Compound  Space group  Theory  Cell volume V (Z = 1) [Å³]
LuSeH  P-6m2  DFT-HSE06  46.73